DFT results

- Ga2BiP (space group P-4m2): r2SCAN+rVV10 magnetic moment per atom 0.0 μB per atom
- Er3BeCrS7 (space group #173): r2SCAN and PBEsol+U position of the strongest infrared absorption band 509 cm^-1, intensity of the strongest IR band 882 km/mol, total infrared intensity 5554 km/mol, highest polar longitudinal optical phonon frequency 554 cm^-1
- YAlSe3 (space group #8): r2SCAN+rVV10 shifted to the HSE06 gap computed absorption onset relative to the band gap 0.24 eV, absorption threshold for vertical transitions at α = 10 μm⁻¹ 3.29 eV, direct absorption coefficient at 589 nm 0.28 per μm, η_max of an ideal 0.5 μm thick solar cell (direct transitions only) 16.5 %
- InY4Zn2Al (space group #166): DFT (PBEsol) K0 67 GPa
- AgNb3O8 (space group #72), hole-type charge carriers: r2SCAN+SOC maximum power factor divided by relaxation time at 300 K 14 ×10¹⁰ W/(m K² s), maximum power factor divided by relaxation time at 600 K 21 ×10¹⁰ W/(m K² s), maximum power factor divided by relaxation time at 900 K 20 ×10¹⁰ W/(m K² s)
- CsCuZrBr6 (space group C2): r2SCAN+rVV10 electron DOS mass mde 5.8 m0, conduction band effective density of states Nc at 300 K 3.5e+20 cm^-3, energy separation to the next conduction band 0.04 eV, hole effective mass mh* 8.2 m0, mdh* 9.9 m0, NV (300 K) 7.8e+20 cm^-3
- (0001) Co2AlRh3Se2S6 surface (space group #166): r2SCAN+rVV10 surface ionization potential 5.2 eV
- SrGeOS (space group #57): DFT (r2SCAN) atomic volume 22 Å³ per atom
- ZnIn2SnO6 (space group #146), hole-type charge carriers: HSE06+SOC maximum power factor divided by relaxation time at 300 K 33 ×10¹⁰ W/(m K² s), maximum power factor divided by relaxation time at 600 K 37 ×10¹⁰ W/(m K² s), maximum power factor divided by relaxation time at 900 K 38 ×10¹⁰ W/(m K² s)
- Ca2Pt3AuGe4 (space group #115): DFT (r2SCAN) reflectivity at 450 nm 48 %, reflectivity at 550 nm 60 %, reflectivity at 633 nm 65 %, reflectivity at 650 nm 66 %
- Sc2PtAuGe2 (space group #156): DFT (r2SCAN) electron–phonon coupling constant λ 0.29, percentage of the electron-phonon coupling constant λ from the three lowest branches 33 %, superconducting transition temperature 0.00 K, superconducting Tc from anisotropic theory 0.00 K, Sommerfeld constant γ including the electron-phonon factor (1 + λ) 5.2 mJ/(K² mol of formula units), Fermi-level density of states g(EF) summed over spin 0.28 per eV per atom
- InB5P3Sb3 (space group #156): DFT (r2SCAN) mass per unit volume 5.054 g/cc, nearest-neighbor distance averaged over all atoms 2.102 angstrom, a-axis length 3.374 angstrom, unit-cell parameter c 20.90 angstrom, mean bond length between the B site and its 4 nearest neighbours 2.106 angstrom
- Mg2ZnS3 (space group #9), 600 K: DFT (r2SCAN) lattice thermal conductivity κL 5.9 W/(m K), κL (isotopically pure) 6.0 W/(m K), κL at 100 nm grain size 3.7 W/(m K), lattice heat diffusivity 3.2 mm²/s, ρc_v 1.86 MJ/(m³ K), specific-heat-weighted anharmonic phonon linewidth in percent of frequency 2.2
- HfS2 (space group #194), Sc at the Hf position, at the allowed chemical potentials that minimize its formation energy: r2SCAN+rVV10 with HSE06 band edges (remark: further charges may be stable) charge-state +1 formation energy (EF at the VB maximum) 1.78 eV, charge-state 0 formation energy (EF at the VB maximum) 1.34 eV, charge-state -1 formation energy (EF at the VB maximum) 1.55 eV
- Li2CdSiS4 (space group Pmn21), Li on Si's site, in the growth that favours it most: r2SCAN with HSE06 band edges defect formation enthalpy with the Fermi energy at midgap 2.46 eV
- AgF (space group Pmmn): DFT (r2SCAN) ΔHf -1.1 eV/atom; vs experimental value: AgF (NaCl type, Fm-3m): formation enthalpy = -48.5 kcal/mol (298 K)
- WZrS2Se2 (space group #156), +1.6% biaxial (0001) strain at constant perpendicular cell length: BEEF-vdW computed Eg 0.0 eV
- AgCd2AlTe4 (space group #121), mobile electrons: HSE06+SOC maximum power factor divided by relaxation time at 300 K 1.4 ×10¹⁰ W/(m K² s), maximum power factor divided by relaxation time at 600 K 3.7 ×10¹⁰ W/(m K² s), maximum power factor divided by relaxation time at 900 K 7.9 ×10¹⁰ W/(m K² s)
- In3AlAs2P2 (space group #156): DFT (PBEsol) softest optical mode frequency at q = 0 (negative if unstable) 40.03 cm^-1, isotropic average of the lattice thermal conductivity tensor at 300 K 22.13 W/(m K), lattice thermal conductivity κ⊥ (normal to c) at 300 K 24.45 W/(m K), lattice contribution to the c-axis thermal conductivity at 300 K 17.50 W/(m K), mean phonon thermal conductivity κph at 300 K, excluding phonon-isotope scattering 22.20 W/(m K)
- Y3GaO6 (space group #36): DFT (r2SCAN) largest electro-optic tensor element rij 1.77 pm/V, maximum n³r 13.8 pm/V, maximum electro-optic figure of merit n³r/ε (ε along the field) 1.03 pm/V
- Mg5Ni6Ge (space group #71): DFT (r2SCAN) wavelength of the dip in reflectivity 410 nm, minimum reflectance of the dip 41 %
- Na2Cu(CO3)(PO4) (space group P21/m): r2SCAN shifted to the HSE06 gap computed absorption onset relative to the band gap 0.03 eV, absorption threshold for vertical transitions at α = 10 μm⁻¹ 2.43 eV, direct absorption coefficient at 589 nm 0.00 per μm, η_max of an ideal 0.5 μm thick solar cell (direct transitions only) 15.8 %
- olivine-type Mg2SiS4, Mg on the Si site: r2SCAN with HSE06 band edges (remark: further charges may be stable) PL band width W(300 K) for electron capture by the -1 state 0.43 eV
- Ti2Ag (space group #139), -2.25% [001] uniaxial strain: MACE-MPA-0 (machine-learned potential) E_strain 2.241 meV per atom, axial stress under uniaxial loading (tensile positive) -1.809 GPa